First-principles data

Task: estimate the r2SCAN+rVV10 result for Pd$_2$RhTe$_6$ (C2/m, No. 12).
Answer: E_above_hull 68 meV/atom, E$_{coh}$ 3.63 eV per atom, total density of states (TDOS) at E$_F$ 0.32 per eV per atom, γ$_{bare}$ 6.75 mJ/(mol K²), density ρ 7.45 g/cm^3 and ΔE$_f$ with SOC -0.326 eV per atom